DFT results

Calculations on an ultrathin sheet of monoclinic HfTiTe4 (#10) (3-layer) with r²SCAN+D3(BJ) yield a cleavage energy of 0.40 J/m².
With rVV10, we obtain for an ultrathin sheet of monoclinic YFeF6 (#12) (thickness 1 layer) a cleavage energy of 0.35 J/m².
With r²SCAN+D3(BJ), we obtain for a sheet of InS (R-3m) (1 layer) a cleavage energy of 0.27 J/m².
Calculations on an ultrathin sheet of monoclinic Hf2NbSnS8 (#10) (2-layer) with r²SCAN+D3(BJ) yield a cleavage energy of 0.36 J/m².
Calculations on an ultrathin sheet of rhombohedral Bi2Se2Te (#160) (2-layer) with r²SCAN+D4 yield a cleavage energy of 0.28 J/m².
Calculations on an ultrathin sheet of trigonal Pd3V2S8 (#164) (thickness 1 layer) with r²SCAN+D3(BJ) yield a cleavage energy of 0.47 J/m².
With r²SCAN+D3(BJ), we obtain for an ultrathin sheet of monoclinic Ta2NbMo2S10 (#8) (2-layer) a cleavage energy of 0.49 J/m².
With rVV10, we obtain for an ultrathin sheet of 2H-vanadium(IV) selenide (thickness 1 layer) a cleavage energy of 0.43 J/m².
With DFT-LDA, we obtain for an ultrathin sheet of rhombohedral Po2Bi2S (#166) (2-layer) a cleavage energy of 0.38 J/m².
With r²SCAN+D3(BJ), we obtain for an ultrathin sheet of hexagonal bismuth selenide bromide (#186) (4-layer) a cleavage energy of 0.27 J/m².
With rVV10, we obtain for an ultrathin sheet of orthorhombic WMoS3Se (#26) (thickness 1 layer) a cleavage energy of 0.46 J/m².
With rVV10, we obtain for an ultrathin sheet of monoclinic Hf2ZrTaS8 (#12) (thickness 1 layer) a cleavage energy of 0.40 J/m².
Calculations on an ultrathin sheet of monoclinic ZrV2SnSe8 (#5) (2-layer) with r²SCAN+D3(BJ) yield a cleavage energy of 0.35 J/m².
With PET-OMat-S+D3(BJ) (machine-learned potential), we obtain for a sheet of PbZnSeTe (P3m1) (3 layers) a cleavage energy of 0.41 J/m².
Calculations on an ultrathin sheet of rhombohedral PtPd2Te3Se3 (#146) (4-layer) with rVV10 yield a cleavage energy of 0.84 J/m².
Calculations on an ultrathin sheet of rhombohedral Bi2SSe2 (#160) (2-layer) with r²SCAN+D3(BJ) yield a cleavage energy of 0.33 J/m².
With rVV10, we obtain for a sheet of BiSBr (P21/m) (3 layers) a cleavage energy of 0.30 J/m².
With r²SCAN+D3(BJ), we obtain for an ultrathin sheet of rhombohedral tantalum(IV) selenide (#166) (thickness 1 layer) a cleavage energy of 0.45 J/m².
With r²SCAN+rVV10, we obtain for a sheet of SnGeSe2 (P21/c) (1 layer) a cleavage energy of 0.49 J/m².
Calculations on an ultrathin sheet of rhombohedral WSTe (#160) (4-layer) with PET-MAD-S 1.6+D3(BJ) (machine-learned potential) yield a cleavage energy of 0.36 J/m².
Calculations on an ultrathin sheet of α-tin(II) oxide (thickness 1 layer) with r²SCAN+D3(BJ) yield a cleavage energy of 0.47 J/m².
With rVV10, we obtain for a sheet of ZrSnSe4 (Cmc21) (3 layers) a cleavage energy of 0.42 J/m².
With r²SCAN+rVV10, we obtain for a sheet of V2MnBr6 (C2/m) (1 layer) (remark: not the ground state) a cleavage energy of 0.21 J/m².
Calculations on an ultrathin sheet of trigonal discandium trisulfide (#164) (3-layer) with r²SCAN+D3(BJ) yield a cleavage energy of 0.31 J/m².
With PET-MAD-S 1.6+D3(BJ) (machine-learned potential), we obtain for an ultrathin sheet of monoclinic W2SnS4Se2 (#8) (2-layer) a cleavage energy of 0.43 J/m².
Calculations on an ultrathin sheet of monoclinic InRhBr6 (#5) (2-layer) with rev-vdW-DF2 yield a cleavage energy of 0.21 J/m².
Calculations on an ultrathin sheet of monoclinic NbSe2I2 (#12) (2-layer) with r²SCAN+D3(BJ) yield a cleavage energy of 0.25 J/m².
Calculations on an ultrathin sheet of monoclinic Bi2Sb2STe5 (#10) (2-layer) with rVV10 yield a cleavage energy of 0.43 J/m².
With r²SCAN+rVV10, we obtain for an ultrathin sheet of rhombohedral Sn2Te3 (#166) (2-layer) (remark: doubtful) a cleavage energy of 0.34 J/m².
Calculations on a sheet of Zr2PS2 (R-3m) (2 layers) with rVV10 yield a cleavage energy of 0.43 J/m².
Calculations on an ultrathin sheet of monoclinic diindium pentatelluride (#12) (3-layer) with r²SCAN+D3(BJ)-ATM yield a cleavage energy of 0.28 J/m².
With HSE06+D3, we obtain for an ultrathin sheet of monoclinic chlorothiodithiazyl chloride (#4) (2-layer) a cleavage energy of 0.20 J/m².